Simulation summary

According to r2SCAN with spin–orbit coupling, n-type carriers in Sb₃O₄F [P2₁/c, #14] has a Seebeck coefficient at 900 K (doping 1e+18 per cm³) of -716 μV/K, a Seebeck coefficient at 900 K (doping 1e+19 per cm³) of -517 μV/K, a Seebeck coefficient at 900 K (doping 1e+20 per cm³) of -321 μV/K and a Seebeck coefficient at 900 K (doping 1e+21 per cm³) of -144 μV/K.
At the HSE06 with spin–orbit coupling level, holes in silicon monotelluride (SiTe) [Cmc2₁, #36] shows a Seebeck coefficient at 900 K (doping 1e+18 per cm³) of 336 μV/K, a Seebeck coefficient at 900 K (doping 1e+19 per cm³) of 525 μV/K, a Seebeck coefficient at 900 K (doping 1e+20 per cm³) of 336 μV/K and a Seebeck coefficient at 900 K (doping 1e+21 per cm³) of 150 μV/K.
According to HSE06 with spin–orbit coupling, n-type carriers in CdAlBiTe [R3m, #160] has a Seebeck coefficient at 900 K (doping 1e+18 per cm³) of -95 μV/K and a Seebeck coefficient at 900 K (doping 1e+19 per cm³) of -103 μV/K.
According to r2SCAN with spin–orbit coupling, electrons in Na2Te [Fm-3m] has a Seebeck coefficient at 900 K (doping 1e+18 per cm³) of -457 μV/K, a Seebeck coefficient at 900 K (doping 1e+19 per cm³) of -264 μV/K and a Seebeck coefficient at 900 K (doping 1e+20 per cm³) of -104 μV/K.
According to HSE06 with spin–orbit coupling, holes in Pd(AsF₆)₂ [P1̄, #2] (remark: The holes are so heavy that they may hop rather than move in bands, which the calculation assumes) has a Seebeck coefficient at 900 K (doping 1e+18 per cm³) of 800 μV/K, a Seebeck coefficient at 900 K (doping 1e+19 per cm³) of 602 μV/K, a Seebeck coefficient at 900 K (doping 1e+20 per cm³) of 403 μV/K and a Seebeck coefficient at 900 K (doping 1e+21 per cm³) of 197 μV/K.
According to HSE06 with spin–orbit coupling, n-type carriers in Cs₂LiScCl₆ [R3̄m, #166] (remark: The electrons are so heavy that they may hop rather than move in bands, which the calculation assumes) has a Seebeck coefficient at 900 K (doping 1e+18 per cm³) of -810 μV/K, a Seebeck coefficient at 900 K (doping 1e+19 per cm³) of -612 μV/K, a Seebeck coefficient at 900 K (doping 1e+20 per cm³) of -413 μV/K and a Seebeck coefficient at 900 K (doping 1e+21 per cm³) of -212 μV/K.
At the r2SCAN with spin–orbit coupling level, holes in Ba₂Ga₂SiO₇ [P2₁, #4] (remark: The holes are so heavy that they may hop rather than move in bands, which the calculation assumes) shows a Seebeck coefficient at 900 K (doping 1e+18 per cm³) of 785 μV/K, a Seebeck coefficient at 900 K (doping 1e+19 per cm³) of 587 μV/K, a Seebeck coefficient at 900 K (doping 1e+20 per cm³) of 388 μV/K and a Seebeck coefficient at 900 K (doping 1e+21 per cm³) of 183 μV/K.
According to r2SCAN with spin–orbit coupling, holes in C10H14CdN4O4 [P-1] has a Seebeck coefficient at 900 K (doping 1e+18 per cm³) of 762 μV/K, a Seebeck coefficient at 900 K (doping 1e+19 per cm³) of 563 μV/K, a Seebeck coefficient at 900 K (doping 1e+20 per cm³) of 364 μV/K and a Seebeck coefficient at 900 K (doping 1e+21 per cm³) of 161 μV/K.